r2SCAN+rVV10 run on orthorhombic NaGaBiSb₃ in Pnma, No. 62 finished: conventional cell volume (Z = 4) = 734.6 Å³
LDA run on cubic VFe₃ in Pm-3m, No. 221 finished: conventional cell volume (Z = 1) = 41.45 Å³
r2SCAN+rVV10 run on PtNi6Cu in P4/mmm finished: conventional cell volume (8 atoms) = 89.44 Å³
r2SCAN+U run on tetragonal Co₂Au₂O₅ in P4₂mc, No. 105 finished: conventional cell volume (Z = 2) = 248.2 Å³
r2SCANh run on triclinic niobium dioxide in P-1, No. 2 finished: conventional cell volume = 779.2 Å³, number of atoms in the cell = 54
r2SCAN run on orthorhombic MnRh₆Cd₄In in Amm2, No. 38 finished: conventional cell volume (Z = 2) = 385.4 Å³
r2SCAN run on monoclinic V₂W₄O₁₇ in C2/m, No. 12 finished: conventional cell volume (92 atoms) = 1274 Å³
r2SCAN+rVV10 run on tetragonal Na₂ZnSiSe₄ in I-4, No. 82 finished: conventional cell volume (16 atoms) = 399.5 Å³, volume per atom = 24.97 Å³
HSE06+D3(BJ) run on rhombohedral MgAcSnBr in R-3m, No. 166 finished: conventional cell volume (hexagonal axes) = 749.5 Å³, number of atoms in the cell = 24
PET-OMat-S (machine-learned potential) run on LaFe2Si in R-3m finished: conventional cell volume (hexagonal axes, Z = 3) = 221.5 Å³
r2SCAN run on orthorhombic ZrCuGe in Pnma, No. 62 finished: conventional cell volume = 193.3 Å³, number of formula units Z = 4, volume per atom = 16.11 Å³
LDA run on Co2Pt7 in P-31m finished: conventional cell volume = 125.0 Å³, number of formula units Z = 1, volume per atom = 13.89 Å³
r2SCAN run on monoclinic AgCu₃F₆ in C2/m, No. 12 finished: conventional cell volume = 249.6 Å³, number of atoms in the cell = 20
MS-PBEl run on orthorhombic Au₆CdSb in Pmm2, No. 25 finished: conventional cell volume = 146.2 Å³, number of formula units Z = 1
SevenNet-l3i5 (machine-learned potential) run on orthorhombic NiAl₂Cu₃ in Pmmm, No. 47 finished: conventional cell volume (6 atoms) = 73.99 Å³
MACE-MPA-0 (machine-learned potential) run on monoclinic Fe₃CoPt₂Ni₆ in Pm, No. 6 finished: conventional cell volume (Z = 1) = 145.2 Å³